First-principles data

Calculations on the (1 0 0) surface of Sr2PtIrO6 in C2/m (Sr-terminated, with O beneath) with DFT (r2SCAN) (remark: The ionisation energy lies outside the usual range, so it may be wrong) yield a mean tensile surface stress (τ11 + τ22)/2 of -1.0 N/m.
With DFT (r2SCAN), we obtain for the (1 0 0) surface of monoclinic silver(I) carbonate (terminated by 2 O, with 2 Ag beneath) a mean tensile surface stress (τ11 + τ22)/2 of -0.2 N/m.
With DFT (r2SCAN), we obtain for the (10-10) surface of Mo2C in P-31m (ending in half a plane of Mo2C over Mo2C) a mean tensile surface stress (τ11 + τ22)/2 of 1.7 N/m.
With DFT (r2SCAN), we obtain for the (1 0 0) surface of cubic Laves phase NpOs2 (terminated by a half layer of Os, with Np beneath) a mean tensile surface stress (τ11 + τ22)/2 of 1.9 N/m.
Calculations on the (0 0 1) surface of Zr4NbC5 in I4/mmm (ZrC-terminated, with ZrC and NbC beneath) with DFT (r2SCAN) yield a mean tensile surface stress (τ11 + τ22)/2 of 2.8 N/m.
Calculations on the (1 1 0) surface of SrMg in Pm-3m (SrMg-terminated, with SrMg beneath) with DFT (r2SCAN) yield a mean tensile surface stress (τ11 + τ22)/2 of 0.1 N/m.
Calculations on the (001) surface of Nb2BN in Cmcm (ending in Nb2BN over Nb2BN) with DFT (r2SCAN) yield a mean tensile surface stress (τ11 + τ22)/2 of 1.0 N/m.
With DFT (r2SCAN), we obtain for the (1 0 1) surface of CaAu2Ge2 in I4/mmm (terminated by a half layer of Ca, with Au beneath) a mean tensile surface stress (τ11 + τ22)/2 of 1.3 N/m.